DFT results

r2SCAN run on Cs3Ca(AsO4)2 [No. 12] finished: V/N = 18.9 Å³ per atom
r2SCAN run on Sr2Rh6As5 [No. 139] finished: 11 component of the elastic stiffness tensor in Voigt notation = 191 GPa, 12 component of the elastic stiffness tensor in Voigt notation = 89.0 GPa, 13 component of the elastic stiffness tensor in Voigt notation = 66.3 GPa, 33 component of the elastic stiffness tensor in Voigt notation = 96.7 GPa, 44 component of the elastic stiffness tensor in Voigt notation = 23.8 GPa, 66 component of the elastic stiffness tensor in Voigt notation = 87.1 GPa
r2SCAN+U run on BiV5O10 [No. 1] finished: electron effective mass mn* (density of states) = 5.7 m₀, effective DOS Nc (T = 300 K) = 3.4e+20 cm^-3, separation between the lowest conduction band and the next one of the same spin = 0.01 eV, absolute energy difference between the majority- and minority-spin conduction band edges = 0.97 eV, mh* = 3.8 m₀, mh* (DOS) = 1.8 m₀
EV93 run on In4BP5 [No. 119] finished: calculated band gap = 0.52 eV
r2SCAN+rVV10 run on Im-3m Cr(100) on I-42m Ag2BaGeS4(001) (remark: this method failed a lab check: work of separation) finished: work of interfacial separation = 1.98 J m-2
r2SCAN+D3(BJ)-ATM run on R-Nb2O5 [C2/m] finished: static dielectric constant κ = 21.9; vs lab value: Nb2O5 (amorphous): static permittivity = 41.4 (ac value)
r2SCAN+rVV10 run on Er4BTe3 [No. 65] finished: V/N = 25.8 Å³ per atom
PBEsol+DMFT run on L12 Fe3Ga [No. 221], uniaxial [111] strain of -0.75% finished: max. long-lived d moment (PM state) = 1.639 μ_B, largest equal-time local magnetic moment of any d shell = 2.248 μ_B
r2SCAN+rVV10 run on Pm-3m HoRh(100) on Cmc21 SrBi2Ta2O9(100) (remark: this method failed a lab check: work of separation) finished: work of interfacial separation = 3.17 J m-2
r2SCAN+rVV10 run on Ba3Sr2Mg2Au4 [P-3m1] finished: Ba 5d partial density of states at the Fermi level per eV per Ba atom = 0.84, Sr 4d partial density of states at the Fermi level per eV per Sr atom = 0.52, Au 5d partial density of states at the Fermi level per eV per Au atom = 0.031
r2SCAN run on Zn3P2S8 [No. 118], (100) surface, outermost layer half a layer of P2S4, subsurface 2 S, from the bulk band edges finished: CBM depth below vacuum = 3.79 eV
r2SCAN run on HfTi6Mn2 [No. 12] finished: 11 component of the elastic stiffness tensor in Voigt notation = 229 GPa, 12 component of the elastic stiffness tensor in Voigt notation = 74.5 GPa, 13 component of the elastic stiffness tensor in Voigt notation = 90.4 GPa, 22 component of the elastic stiffness tensor in Voigt notation = 276 GPa, 23 component of the elastic stiffness tensor in Voigt notation = 79.6 GPa, 33 component of the elastic stiffness tensor in Voigt notation = 222 GPa
HSE06 run on CsRbAl2Br8 [No. 148] finished: calculated band gap = 5.69 eV
r2SCAN run on Rb3RuO5 [P3121] finished: volume magnetization μ0M = 0.022 T
r2SCAN with HSE06 band edges run on zinc thiogallate [No. 111], Eu-on-Zn substitution, at the chemical potential limit most favorable to the defect finished: defect formation energy at the valence band maximum (q = +1) = 0.95 eV, defect formation energy at the valence band maximum (q = 0) = 2.01 eV
r2SCAN run on AlB2-type tantalum diboride, Sb at infinite dilution finished: E_sol(Sb_Ta) = 6.35 eV, Ta-site substitutional solution enthalpy of Sb at solute saturation = 6.35 eV, volume change per Sb atom substituting for Ta = 8.2 Å3